Compound & Space group & Method & Principal EFG component V_zz at the S site [×10²¹ V/m²] & EFG asymmetry parameter η at the S site & Unsigned quadrupole coupling constant (QCC) of S [MHz] & Highest NQR transition frequency for S [MHz] \\
\hline
MgCdS2 & I-42d & r²SCAN & -3.43 & 0.80 & 5.76 & 3.18 \\